Computed values

NaLi₃Cl₄ in Pm3̄m, cubic was studied in PBE+D3(BJ), where its energy relative to the composition-weighted average of NaCl and LiCl in their Fm3̄m forms equals 36.76 meV/atom.

Within rSCAN, NaLiCl₂ in P4/mmm, tetragonal (remark: doubtful: it includes the strain energy of another functional's geometry) is found to have an energy relative to the composition-weighted average of NaCl and LiCl in their Fm3̄m forms of 35.75 meV/atom.